Simulation summary

(1 0 3)-oriented TbMnSi surface [P4/nmm] / r²SCAN / workfunction: 3.5 eV
Rb3AuGe4 [Pmmn] / r²SCAN / highest phonon frequency ω_max: 264 cm⁻¹ / centroid of the phonon DOS: 103 cm⁻¹ / Debye temperature from the mean phonon frequency: 198 K / maximum phonon gap: 56 cm⁻¹ / ZPVE: 19.2 meV atom⁻¹ / cv at 298 K: 0.261 J g⁻¹ K⁻¹
Ti2MnFeIr2Al2 [P-4m2] / r²SCAN / average Bader charge of Ti: 1.43 e / average Bader charge of Mn: 0.09 e / average Bader charge of Fe: -0.54 e / average Bader charge of Ir: -3.02 e / average Bader charge of Al: 1.81 e
Ti3SiN4 [Pm-3m] / r²SCAN / bulk elastic modulus: 248 GPa
Ni3Zn [Cmmm] / r²SCAN / electric field gradient Vzz at Zn: 2.27 ×10²¹ V/m² / ηQ(Zn): 0.37 / unsigned quadrupole coupling constant (QCC) of Zn: 6.68 MHz / highest NQR transition frequency for Zn: 1.96 MHz
Mn2Fe3 [C2/m] / HSE / net spin moment: 3.4 μB per atom
Fe2V3Sb(PO4)6 [P1] / r²SCAN+U shifted to the HSE06 gap / direct absorption edge (α = 1 μm⁻¹): 3.25 eV / calculated offset of the absorption onset above the band gap: 0.21 eV / direct absorption edge (α = 10 μm⁻¹): 5.38 eV / absorption coefficient at 589 nm from direct transitions: 0.00 per μm / maximum theoretical PV efficiency for a 0.5-micrometer-thick absorber (direct absorption only): 1.6 %
BiSc3S6 [C2/c] / HSE / calculated band gap Eg: 2.5 eV